Computed values

crystal, symmetry, theory, remark, result
RuO2, P42/mnm, r²SCAN, -, volume of the unit cell 62.82 Å³; number of formula units Z 2; volume per atom 10.47 Å³
MnIn, No. 191, HSE, -, cell volume V 136.4 Å³; number of atoms in the cell 6
PtCuNi, No. 156, GGA-PBEsol, -, unit cell volume (Z = 2) 75.68 Å³
Li4CrV3O8, No. 12, r2SCAN+U, -, unit-cell volume (32 atoms) 284.8 Å³
Mn4CoPd, No. 123, GGA-PBEsol, doubtful, unit cell volume (Z = 1) 73.20 Å³; volume per atom 12.20 Å³
CuPt-ordered InGaSb2, -, TPSS, -, unit cell volume (hexagonal axes) 391.8 Å³; number of formula units Z 3; volume per atom 32.65 Å³
V, Im-3m, PET-OMat-S (machine-learned potential), -, volume of the unit cell (2 atoms) 26.87 Å³; volume per atom 13.43 Å³
Mg2GeO4, No. 139, LDA, -, conventional cell volume 141.8 Å³; number of formula units Z 2
Pb2Cu2ZnO2S2, No. 139, r²SCAN, -, unit cell volume (Z = 2) 286.2 Å³
Hg6Se5Te, No. 156, Stillinger-Weber (force field), -, volume of the unit cell (Z = 1) 348.1 Å³; volume per atom 29.01 Å³
K3Cr2P3S12, No. 14, RPBE, it relaxed far from the starting structure, cell volume 2554 Å³; number of atoms in the cell 80
Nd2CuO4, No. 139, GGA-PBEsol, -, volume of the conventional unit cell (Z = 2) 177.9 Å³